First-principles data

Li2HfTeO6 (space group R3) | r2SCANh | total spin moment: 0.00 μB/formula unit
cesium copper fluoride Cs<sub>4</sub>Cu<sub>3</sub>F<sub>10</sub> (space group C2/m) | r2SCAN+U+rVV10 | magnetic moment: 0.00 μB per formula unit